Simulation summary

formula, symmetry, method, result, observed
monoclinic InAu6Hf2, "C2/m, #12", DFT-r2SCAN, optical absorption per unit volume of a small spherical particle in water between 400 and 700 nm 14 μm²/μm³; optical absorption per unit volume of a small spherical particle in water between 700 and 1350 nm 4.6 μm²/μm³, -
alpha-GeTe, R3m, HSEsol, calculated bandgap energy 0.64 eV, "optical gap 0.8 eV (crystalline, approximate absorption edge, probably Burstein-shifted above the true gap)"